{"formula": "LiFeRh2", "sg": "Fm-3m", "xc": "DFT-r2SCAN", "calculated energy gap [eV]": 0.00}
{"formula": "CuAlSeS", "sg": "I2_12_12_1", "case": "Mg_Cu", "xc": "DFT-HSE06", "(1+/1-) thermodynamic transition level above the valence band edge [eV]": 2.43, "(1+/1-) thermodynamic transition level below the conduction band edge [eV]": 0.20}
{"formula": "Ca2AuP", "sg": "Fm-3m", "xc": "DFT-PBEsol", "remark": "doubtful: the gap is so narrow that the bands may be inverted", "hole conductivity effective mass (directional harmonic mean) [m₀]": 0.075}
{"formula": "HfLiZn", "sg": "P-6m2", "case": "at the lattice parameters of HfCuZn", "xc": "MS0", "electronic density of states near the Fermi level (within about 0.2 eV) [states/eV per atom]": 0.829, "Fermi-surface average of vF [10⁵ m/s]": 2.981}
{"formula": "MgRuCuSn", "sg": "F-43m", "xc": "DFT-r2SCAN", "K0 [GPa]": 134}
{"formula": "Na3MoO3F3", "sg": "R3", "case": "-4.5% biaxial strain in the (0001) plane, other dimensions held", "xc": "DFT-PBEsol", "softest optical mode frequency at q = 0 (negative if unstable) [cm-1]": 136.9, "mean electronic dielectric constant ε∞": 2.647, "orientationally averaged refractive index in the long-wavelength limit": 1.627, "signed birefringence (nε − nω)": -0.099}
{"formula": "Sc4Mg3Co2", "sg": "P2/m", "xc": "DFT-r2SCAN", "electron population outside the atomic regions per formula unit": 0.04}
{"formula": "AgZr2(PO4)3", "sg": "R-3c", "xc": "DFT-r2SCAN", "me* in the ab plane [m₀]": 6.5, "me* along c [m₀]": 3.4}
{"formula": "amorphous Ge30Se50Te20", "xc": "r2SCAN+rVV10", "remark": "a learned potential made the glass; this method failed its lab check; its conductivities tend to be low", "AF thermal conductivity at 100 K [W m-1 K-1]": 0.126, "AF thermal conductivity at 150 K [W m-1 K-1]": 0.134, "AF thermal conductivity at 200 K [W m-1 K-1]": 0.137, "AF thermal conductivity at 250 K [W m-1 K-1]": 0.139, "AF thermal conductivity at 400 K [W m-1 K-1]": 0.141, "AF thermal conductivity at 500 K [W m-1 K-1]": 0.142}
{"formula": "CuSiF6·4H2O", "sg": "P2_1/c", "xc": "r2SCAN+rVV10", "modulus of rigidity [GPa]": 11.3, "Young's modulus [GPa]": 29.6, "negative ratio of transverse to axial strain": 0.31, "density [g/cc]": 2.69, "bulk modulus [GPa]": 22.1, "universal elastic anisotropy index": 4.0, "experimental value": "density 2.56 g/cm³"}
{"formula": "TlS2Cl4", "sg": "P1", "xc": "r2SCAN+rVV10", "occupation n_6s per Tl atom": 1.5, "Tl 6s-band center vs. VBM (occupied states) [eV]": -4.07, "occupation n_6p per Tl atom": 1.0, "occupation n_3p per S atom": 3.8, "occupation n_3p per Cl atom": 5.3, "Cl 3p-band center vs. VBM (occupied states) [eV]": -1.99}
{"formula": "NiReF6", "sg": "P-1", "xc": "DFT-HSE06", "calculated energy gap [eV]": 3.88}